First-principles data

B3 C1 Nb2 Ta2 W4 [Cm]; PET-OMat-S (machine-learned potential); unit-cell volume (Z = 2): 329.6 Å³; volume per atom: 13.73 Å³